Computed values

Within r²SCAN+rVV10, amorphous (SiO₂)₀.₉₁(MgO)₀.₀₉ (remark: a learned potential made the glass) is found to have a mass density of 2.318 g/cm^3, an elastic modulus of 73.527 GPa, a mean cationic coordination number ⟨CN⟩ of 4.025, an average bond distance of 1.656 Å and a formation energy of -2.969 eV/atom. Within GGA-PBEsol, Co2Ni2GeSi in P4/mmm is found to have a ρ of 7.500 g/cm^3, a mean nearest-neighbour (NN) spacing of 2.272 Å, a length of lattice vector a of 3.742 Å, a lattice constant c of 10.63 Å and a Co-site bond length averaged over the 10 nearest neighbours of 2.498 Å. AlTiGeF9 in F23 was studied in r²SCAN, where its ρ equals 2.80 g/cm^3 and its energy of cohesion equals 4.97 eV/atom. Within r²SCAN, hexagonal NiSr in P6₃/mmc is found to have a ρ of 4.877 g/cm^3, a mean nearest-neighbour (NN) spacing of 2.711 Å, a length of lattice vector a of 4.976 Å, a lattice constant c of 4.647 Å and a Sr-site bond length averaged over the 6 nearest neighbours of 3.099 Å. Within r²SCAN+rVV10, amorphous Ge₄₉Te₃₂Se₁₉ (remark: a learned potential made the glass) is found to have a mass density of 5.271 g/cm^3, an elastic modulus of 29.215 GPa, a mean coordination number ⟨r⟩ of 2.997, an average bond distance of 2.631 Å and a formation energy of -0.002 eV/atom. amorphous (HfO₂)₀.₆₉₅(Ta₂O₅)₀.₁₉₈(ZrO₂)₀.₁₀₈ was studied in r²SCAN+rVV10 (remark: a learned potential made the glass), where its mass density equals 8.579 g/cm^3, its elastic modulus equals 132.647 GPa, its mean cationic coordination number ⟨CN⟩ equals 6.266, its average bond distance equals 2.072 Å and its formation energy equals -3.472 eV/atom. Within r²SCAN, hexagonal BCr₅Si₃ in P6₃/mcm is found to have a ρ of 5.93 g/cm^3. monoclinic HfMg₆O₁₀V₂ in P2₁/m was studied in r²SCANh, where its ρ equals 5.08 g/cm^3 and its decomposition energy ΔE_d (compound minus competing phases) equals 50 meV/atom.